Computed values

* C8H14N2O9 in P2_1: HSE06 computed least direct gap 6.26 eV, computed band gap with spin-orbit coupling 6.13 eV
* LiO in P4_2/mnm, at p = 3 GPa: r²SCAN (remark: doubtful: two programs disagree under PBEsol) lowest optical phonon at the zone centre (negative if imaginary) 94.93 cm⁻¹
* Cr3SBr7 in P3m1: r²SCAN with spin–orbit coupling magnetic anisotropy constant 0.032 MJ/m³, magnetic anisotropy energy 0.018 meV per magnetic atom, spin magnetisation 0.38 T
* V3Zn2N in P4_132, holes in the valence band: r²SCAN with spin–orbit coupling (remark: The undoped crystal's own electrons and holes change the coefficient by 10 μV/K or more up to 10²¹ per cm³ at 300 K, up to 10²¹ at 600 K and up to 10²¹ at 900 K, and the second set's often at heavier doping and lower temperature too. Those values, of which some even have their sign reversed, hang on the overlap, and on giving electrons and holes the same relaxation time. r2SCAN can close a real gap. HSE06 gives these bands no gap) Seebeck coefficient at 300 K (doping 1e+18 per cm³) -37 μV/K, Seebeck coefficient at 300 K (doping 1e+19 per cm³) -37 μV/K, Seebeck coefficient at 300 K (doping 1e+20 per cm³) -35 μV/K, Seebeck coefficient at 300 K (doping 1e+21 per cm³) 6 μV/K
* Rb2CuBr3Cl in Immm: r²SCAN+U+rVV10 field gradient Vzz (Rb) -0.25 ×10²¹ V/m², field gradient's asymmetry (Rb) 0.16, quadrupole coupling size (Rb) 0.793 MHz, highest NQR line (Rb) 0.398 MHz, field gradient Vzz (Cu) 8.15 ×10²¹ V/m², field gradient's asymmetry (Cu) 0.09
* BaBeUS4 in P2_1/m: r²SCAN net moment 0.3 μB/atom
* PtGa2Cl8 in C2/m: HSE06 computed band gap 3.8 eV
* SrCuVSe3 in P2_1/m: r²SCAN field gradient Vzz (Sr) 2.76 ×10²¹ V/m², field gradient's asymmetry (Sr) 0.10, quadrupole coupling size (Sr) 20.4 MHz, highest NQR line (Sr) 3.40 MHz, field gradient Vzz (Cu) 1.80 ×10²¹ V/m², field gradient's asymmetry (Cu) 0.99
* orthorhombic CoGe2(201) on a cubic Cu3NbS4(110) substrate: r²SCAN+rVV10 shortest distance across 2.18 Å
* SrAu2F8 in I422: r²SCAN largest Pockels coefficient 0.62 pm/V, largest n3r 2.34 pm/V, largest n3r over the permittivity along the field 0.56 pm/V
* V2WRu3 in P4/mmm: r²SCAN interband ε2 (3 eV) 33, interband ε2 (5 eV) 14
* CoPtGe in F-43m: HSE06 computed band gap 0.0 eV
* Cs3Ba2NpS6 in C2/m: r²SCAN+rVV10 energy above hull 4 meV/atom, cohesive energy 4.37 eV/atom, density 4.56 g/cm³, formation energy with spin-orbit coupling -1.869 eV/atom
* La6Pt4Sn in Cmcm: r²SCAN nearest neighbours (La–Pt) 2.86 Å, nearest neighbours (La–Sn) 3.26 Å
* C2H3InO5 in I-42d: r²SCAN (remark: signs depend on the cell's orientation) second-harmonic coefficient (d14) 0.11 pm/V
* Mo(110) on BaO(110) (rock salt structure): r²SCAN+rVV10 (remark: this method failed a lab check: a work of adhesion's change between two substrates) work of separation 1.63 J/m², work of adhesion (at most twice the metal's surface energy) 1.63 J/m², contact angle 121 degrees
* Rb3GePSe7 in P-1: r²SCAN+rVV10 gap slope with pressure -39.5 meV/GPa, computed gap slope with log volume 0.63 eV, computed least direct gap slope with log volume 0.63 eV, hydrostatic bulk modulus 16.0 GPa
* Ca2Ni3Au in R-3m: PBEsol lowest optical phonon at the zone centre (negative if imaginary) 111.8 cm⁻¹
* NbFeAs in P-62m: WC (remark: not the ground state) density of states within about 0.2 eV of the Fermi level 0.833 states/eV per atom, spin polarisation near the Fermi level 18.88 %, largest spin moment on one atom 0.444 μB
* Mg3Ti2O7 in Cmc2_1, T = 600 K: r²SCAN median free path (heat carriers) 7.0 nm, median speed (heat carriers) 4.2 km/s, median lifetime (heat carriers) 1.8 ps
* MnGeO4 in I4_1md: r²SCAN+U Curie Weiss temperature -67 K
* triclinic hilgardite (Ca2B5O9Cl·H2O) in P1, CB electrons: r²SCAN with spin–orbit coupling Seebeck coefficient at 900 K (doping 1e+18 per cm³) -571 μV/K, Seebeck coefficient at 900 K (doping 1e+19 per cm³) -374 μV/K, Seebeck coefficient at 900 K (doping 1e+20 per cm³) -187 μV/K, Seebeck coefficient at 900 K (doping 1e+21 per cm³) -56 μV/K
* TlCl in Pm-3m: HSEsol elastic constant C33 48.0 GPa, elastic constant C44 10.1 GPa, elastic constant C66 10.1 GPa; vs expt.: C44 7.6 GPa (single crystal)
* NbSeCl3 in P2/c: r²SCAN+rVV10 shear modulus 8 GPa, Young's modulus 21 GPa